crystal & space group & case & functional & remark & energy of occupied surface states above the valence band maximum [eV] & average surface stress (fxx + fyy)/2 (positive in tension) [N/m] \\
\hline
Ta₂ZnN₄(1 0 0) surface & Fd3̄m, No. 227 & top layer half a plane of Zn, then 2 N & r²SCAN & - & 0.32 & -0.9 \\
SrVP₂O₈(1 0 1) surface & C2/m, No. 12 & top layer 2 O, then 2 O and P & r2SCAN+U & - & 0.14 & 2.5 \\
calcium molybdate(1 1 0) surface & C2/m, No. 12 & top layer O, then O and Ca & r²SCAN & - & 0.15 & 0.6 \\
CuSmSrS₃(1 0 0) surface & Pnma, No. 62 & top layer S, then Sm and S & r²SCAN & 4f levels left out & 0.27 & -0.1 \\